Simulation summary

Ca2Ti3O8 (C2/m); r2SCAN+rVV10; cell volume (26 atoms): 316.9 Å³
NbTaN₂ (P6̄m2); PET-OMAD-S (machine-learned potential); volume of the conventional unit cell: 41.76 Å³; number of formula units Z: 1; volume per atom: 10.44 Å³